Calculated properties

| Formula | Symmetry | Functional | Result |
|---|---|---|---|
| GeNbO6Sc | P42nm, no. 102 | r²SCAN | mean atoms-in-molecules (AIM) basin volume for Sc 8.3 Å³; mean atoms-in-molecules (AIM) basin volume for Ge 6.1 Å³; mean atoms-in-molecules (AIM) basin volume for Nb 9.0 Å³; mean atoms-in-molecules (AIM) basin volume for O 12.6 Å³ |
| Br4PtSr | I-4m2, no. 119 | r2SCAN+rVV10 | mean atoms-in-molecules (AIM) basin volume for Sr 19.3 Å³; mean atoms-in-molecules (AIM) basin volume for Pt 27.4 Å³; mean atoms-in-molecules (AIM) basin volume for Br 35.5 Å³ |
| Li6NiF8 | Fm-3m | r2SCAN+U | mean atoms-in-molecules (AIM) basin volume for Li 2.9 Å³; mean atoms-in-molecules (AIM) basin volume for Ni 8.1 Å³; mean atoms-in-molecules (AIM) basin volume for F 13.6 Å³ |
| C8H8F4I2N2 | P21/c, no. 14 | r2SCAN+rVV10 | mean atoms-in-molecules (AIM) basin volume for C 7.8 Å³; mean atoms-in-molecules (AIM) basin volume for H 6.5 Å³; mean atoms-in-molecules (AIM) basin volume for N 22.1 Å³; mean atoms-in-molecules (AIM) basin volume for I 43.4 Å³; mean atoms-in-molecules (AIM) basin volume for F 14.3 Å³ |
| LaAg2Sn | Fm-3m | r²SCAN | mean atoms-in-molecules (AIM) basin volume for La 21.6 Å³; mean atoms-in-molecules (AIM) basin volume for Ag 22.4 Å³; mean atoms-in-molecules (AIM) basin volume for Sn 27.0 Å³ |
| Ir4O24Sr11 | I41/a, no. 88 | r²SCAN | mean atoms-in-molecules (AIM) basin volume for Sr 16.1 Å³; mean atoms-in-molecules (AIM) basin volume for Ir 10.2 Å³; mean atoms-in-molecules (AIM) basin volume for O 13.8 Å³ |
| Ag3IO6 | C2/m, no. 12 | r²SCAN | mean atoms-in-molecules (AIM) basin volume for Ag 16.5 Å³; mean atoms-in-molecules (AIM) basin volume for I 8.9 Å³; mean atoms-in-molecules (AIM) basin volume for O 12.1 Å³ |
| Ni15PdZn4 | P4/mmm, no. 123 | r²SCAN | mean atoms-in-molecules (AIM) basin volume for Ni 11.1 Å³; mean atoms-in-molecules (AIM) basin volume for Pd 14.4 Å³; mean atoms-in-molecules (AIM) basin volume for Zn 10.5 Å³ |
| magnesium metaphosphate | C2/c, no. 15 | r²SCAN | mean atoms-in-molecules (AIM) basin volume for Mg 4.6 Å³; mean atoms-in-molecules (AIM) basin volume for P 2.7 Å³; mean atoms-in-molecules (AIM) basin volume for O 15.1 Å³ |
| Si2Sn5Sr4 | P2/m, no. 10 | r²SCAN | mean atoms-in-molecules (AIM) basin volume for Sr 21.1 Å³; mean atoms-in-molecules (AIM) basin volume for Sn 37.6 Å³; mean atoms-in-molecules (AIM) basin volume for Si 29.1 Å³ |
| Al5Ga | P-3m1, no. 164 | r²SCAN | mean atoms-in-molecules (AIM) basin volume for Ga 18.5 Å³; mean atoms-in-molecules (AIM) basin volume for Al 15.6 Å³ |
| CaSn2F6 | P-1 | r2SCAN+rVV10 | mean atoms-in-molecules (AIM) basin volume for Ca 11.3 Å³; mean atoms-in-molecules (AIM) basin volume for Sn 23.8 Å³; mean atoms-in-molecules (AIM) basin volume for F 14.2 Å³ |
| Nb2Ni2Pd | P4/mbm | r²SCAN | mean atoms-in-molecules (AIM) basin volume for Nb 13.4 Å³; mean atoms-in-molecules (AIM) basin volume for Ni 13.5 Å³; mean atoms-in-molecules (AIM) basin volume for Pd 18.3 Å³ |
| Cs2CoU3O12 | R-3m | r2SCAN+U | mean atoms-in-molecules (AIM) basin volume for Cs 38.1 Å³; mean atoms-in-molecules (AIM) basin volume for Co 6.7 Å³; mean atoms-in-molecules (AIM) basin volume for U 14.2 Å³; mean atoms-in-molecules (AIM) basin volume for O 15.2 Å³ |
| cadmium pyroborate | P-1, no. 2 | r²SCAN | mean atoms-in-molecules (AIM) basin volume for Cd 14.7 Å³; mean atoms-in-molecules (AIM) basin volume for B 1.6 Å³; mean atoms-in-molecules (AIM) basin volume for O 14.6 Å³ |
| Au9Ca3Ga2 | Pnnm, no. 58 | r²SCAN | mean atoms-in-molecules (AIM) basin volume for Ca 13.7 Å³; mean atoms-in-molecules (AIM) basin volume for Au 23.9 Å³; mean atoms-in-molecules (AIM) basin volume for Ga 14.9 Å³ |